Simulation summary

| Formula | Symmetry | Functional | Result |
|---|---|---|---|
| rhombohedral La2CF | R-3m, no. 166 | GGA-PBEsol | unit cell volume (hexagonal axes) 226.9 Å³; number of formula units Z 3 |
| monoclinic ZrHfCoFeMn2Si4 | P2, no. 3 | GGA-PBEsol | unit cell volume (Z = 1) 135.7 Å³; volume per atom 13.57 Å³ |
| triclinic SnBe2SiSb2As2 | P1, no. 1 | r²SCAN | unit cell volume (8 atoms) 187.0 Å³ |
| L12 Ni3Cu | - | GGA-PBE | unit cell volume 44.46 Å³; number of atoms in the cell 4; volume per atom 11.12 Å³ |
| cubic BiCo4Mn4Sb3 | P-43m, no. 215 | GGA-PBEsol | unit cell volume 192.0 Å³; number of atoms in the cell 12 |
| C2HgN2 | I-42d | HSE06+D3 | unit cell volume 835.6 Å³; number of formula units Z 8 |
| orthorhombic Pt6Pd2Rh | Immm, no. 71 | HSE | unit cell volume 267.7 Å³; number of formula units Z 2; volume per atom 14.87 Å³ |
| orthorhombic SnCdCu2Se2Te2 | Fmm2, no. 42 | PET-OMat-S (machine-learned potential) | unit cell volume 899.8 Å³; number of formula units Z 4 |